Computed values

formula & space group & system & theory & remark & result & expt. \\
\hline
TiNi5 & Cmmm & - & r2SCAN & - & V/N 11.1 A^3/atom & - \\
Sr$_2$SnS$_4$ & Ama2, No. 40 & Pm substituting for Sr, Wyckoff site 4a, (x, y, z) = (0, 0, 0), atomic chemical potentials minimizing the defect formation energy & r2SCAN+rVV10 with HSE06 band edges & - & formation energy E$_f$ of the defect with charge +1 for a Fermi level at the top of the valence band -1.50 eV; formation energy E$_f$ of the defect with charge -1 for a Fermi level at the top of the valence band 3.77 eV & - \\
BaS$_3$ & P$\bar{4}$2$_1$m, No. 113 & As substituting for S, multiplicity 2, Wyckoff letter c, fractional position 0, 0.5, 0.21 & HSE06 & - & (+/0) thermodynamic transition level above the valence band edge 0.41 eV; (+/0) thermodynamic transition level below the conduction band edge 2.07 eV; (0/-) thermodynamic transition level above the valence band edge 1.27 eV; (0/-) thermodynamic transition level below the conduction band edge 1.20 eV & - \\
Fe$_3$Co$_2$Pt$_3$ & Immm, No. 71 & - & r2SCAN & - & relative change in magnetic moment per unit volumetric strain, (dM/M)/(dV/V) 0.48; inverse volume compressibility 209 GPa & - \\
BaCu$_2$S$_2$ & I4$_1$/amd, No. 141 & -1% (001) biaxial strain & HSE03 & - & computed energy gap 2.50 eV & unstrained BaCu2S2 (α, Pnma): band gap 2.3 eV \\
RhPTe & Pca21 & - & r2SCAN & - & Rh 4d electron count per atom (filled states) 8.2; Rh 4d-band center vs. VBM (occupied states) -2.85 eV; P 3p electron count per atom (filled states) 3.4; P 3p-band center vs. VBM (occupied states) -3.59 eV; Te 5s electron count per atom (filled states) 1.8; Te 5s-band center vs. VBM (occupied states) -11.82 eV & - \\
Sr$_4$Cu$_2$O$_7$ & P2$_1$/c, No. 14 & Li substituting for Sr, Wyckoff 4e, x = 0.29, y = 0.22, z = 0.21, equilibrated with the competing phases the compound would decompose into & r2SCAN with HSE06 band edges & - & formation energy E$_f$ of the defect with charge +1 for a Fermi level at the top of the valence band 1.64 eV; formation energy E$_f$ of the defect with charge -1 for a Fermi level at the top of the valence band 2.95 eV & - \\
LiZr$_2$RhIrCuSn$_2$ & R3m, No. 160 & - & r2SCAN+rVV10 & - & V/N 16.7 A^3/atom & - \\
BaSrTi$_2$N$_4$ & P4mm, No. 99 & evaluated at temperature T = 300 K & r2SCAN & - & cubic-to-harmonic force ratio in percent at classical thermal displacements 14; 4ph percentage of the scattering rate of heat-carrying modes 7; percentage contribution of tunneling to thermal conductivity 3 & - \\
(01$\bar{1}$8) CdAlSbS surface & R3m, No. 160 & terminated by a half-occupied layer of AlSb over CdS & r2SCAN+rVV10 & - & avg. surface energy γ$_s$ 0.76 J/m2; average of the principal surface stresses (mean of both faces, tension positive) 0.6 N/m & - \\
2H-WTe$_2$ & - & uniaxial strain ∥ [0001]: +1.6%, transverse dimensions constant & rVV10 & - & lowest optical phonon frequency at Γ (imaginary shown as negative) 18.45 cm⁻¹ & - \\
SrLaCuRuO$_6$ & Pc, No. 7 & - & r2SCAN & - & first-order pressure coefficient of the electronic gap -23.5 meV/GPa; computed ∂E$_g$/∂(ln V) 3.36 eV; computed direct-gap volume deformation potential a$_V$ 2.92 eV; relative change in magnetic moment per unit volumetric strain, (dM/M)/(dV/V) 0.07; inverse volume compressibility 143 GPa & - \\
ZnInAsTe & R3m, No. 160 & - & r2SCAN+rVV10 & - & computed energy gap 0.66 eV & - \\
ZnMnGa$_4$Se$_8$ & C2, No. 5 & - & r2SCAN+rVV10 & - & average vibrational frequency of the zinc atoms 143 cm⁻¹; average vibrational frequency of the manganese atoms 169 cm⁻¹; average vibrational frequency of the gallium atoms 178 cm⁻¹; average vibrational frequency of the selenium atoms 153 cm⁻¹ & - \\
Au(110) (Fm$\bar{3}$m) contact to Si$_2$N$_2$O(110) (Cmc2$_1$), coincidence cell 3 & - & - & r2SCAN+rVV10 with HSE06 band edges & this method failed a lab check: a barrier's change between two metals on one substrate & n-type barrier height 4.56 eV; p-type barrier height 2.09 eV & - \\
Zr(C2O4)(OH)2 & C2/c & (11-1) surface, ending in H over O & r2SCAN & - & mean in-plane tensile surface stress 0.4 N/m & - \\
L21 Pd$_2$HfGa & - & - & PBE+D3 & - & V/N 16.1 A^3/atom & - \\
KBiZn$_2$Cl$_8$ & R$\bar{3}$, No. 148 & - & r2SCAN shifted to the HSE06 gap with spin–orbit coupling & - & zero-frequency electronic refractive index 1.90; optical permittivity ε$_{opt}$ 3.62; n(589 nm) 1.97; optical birefringence (λ → ∞) 0.013; optical anisotropy Δn (589 nm) 0.016; ν$_d$ 17 & - \\
(401) Ge$_2$AsS$_2$ surface & C2/m, No. 12 & terminated by S over Ge, S, As, Ge, S and Ge & r2SCAN+rVV10 & - & mean in-plane tensile surface stress -0.2 N/m & - \\
GeO$_2$(01$\bar{1}$1) (P3$_1$21)/Ca$_4$Bi$_2$O(001) (I4/mmm), coincidence cell 2 & - & - & r2SCAN+rVV10 & - & shortest distance across the interface 2.22 Å & - \\
K3NaRu2O8 & C2/c & - & r2SCAN & - & d$_{NN}$(Ru–O) 1.75 Å; d$_{NN}$(Na–O) 2.35 Å; d$_{NN}$(K–O) 2.60 Å & - \\
Ag3Ni3TeO8 & C2/m & - & r2SCAN+U & - & shear modulus 30.0 GPa; elastic modulus (E) 82.9 GPa; Poisson ratio (ν) 0.38; theoretical density 6.43 g/cm^3; inverse volume compressibility 111 GPa; universal anisotropy factor A$_U$ 16 & - \\
SrPd2Al2 & I4/mmm & - & r2SCAN & - & Sr 4d partial density of states at the Fermi level per eV per Sr atom 0.43; Pd 4d partial density of states at the Fermi level per eV per Pd atom 0.20; Al 3p partial density of states at the Fermi level per eV per Al atom 0.48 & - \\
Cr$_3$MnAl$_2$ & P4mm, No. 99 & - & r2SCAN & - & nearest-neighbour Cr–Cr distance 2.53 Å; d$_{NN}$(Cr–Mn) 2.55 Å; d$_{NN}$(Mn–Al) 2.63 Å; d$_{NN}$(Cr–Al) 2.64 Å & - \\
Ag$_4$CdSi$_2$Te$_7$ & C2, No. 5 & temperature: 600, bands: hse06, carriers: holes, doping: 19 & strained cells' levels (r2SCAN, without spin-orbit coupling) & - & DP constant for holes 2.1 eV & - \\
TmAuGe & P6$_3$mc, No. 186 & - & r2SCAN & - & Ge 4p electron count per atom (filled states) 3.2; E$_F$-referenced center of mass of the occupied Ge 4p partial DOS -3.90 eV & - \\
MgGaPO & Pca2$_1$, No. 29 & - & PBEsol & - & K$_0$ 90 GPa & - \\
La2PSe & P4/mmm & - & PBEsol & - & lowest optical phonon frequency at Γ (imaginary shown as negative) 82.08 cm⁻¹; ρ$_{ph}$(300 K) in the ab plane 17.98 μΩ-cm; phonon-limited resistivity along the c axis at 300 K 18.08 μΩ-cm; electron-phonon coupling constant λ 0.236; mean free path of electrons at 300 K 11.05 nm & - \\
Rb2LaUTe4 & P2/m & - & r2SCAN+rVV10 & - & distance to the convex hull 0.0 meV/atom; cohesive energy 4.23 eV/atom; theoretical density 5.52 g/cm^3; E$_{form}$ (SOC) -1.471 eV/atom & - \\
SrAlSi & P-6m2 & - & r2SCAN & - & shear modulus 42.4 GPa; elastic modulus (E) 102 GPa; Poisson ratio (ν) 0.20; theoretical density 3.17 g/cm^3; inverse volume compressibility 52.1 GPa; universal anisotropy factor A$_U$ 0.32 & - \\
Pd2InTe3 & P-3m1 & - & r2SCAN+rVV10 & - & volume-normalised absorption cross-section of a small spherical particle in water over 400–700 nm 17 μm²/μm³; volume-normalised absorption cross-section of a small spherical particle in water over 700–1350 nm 3.8 μm²/μm³ & - \\
PbHfS$_3$ & Pnma, No. 62 & - & G0W0 with spin-orbit coupling & - & computed energy gap 1.84 eV & - \\